Crystal; Symmetry; Method; Result
Ca3Ge2O8Pb; C2; SevenNet-0 (machine-learned potential); "unit cell volume 420.6 Å³; number of formula units Z 2"
Be2W3; P4/mbm; r²SCAN; "unit cell volume 123.6 Å³; number of atoms in the cell 10"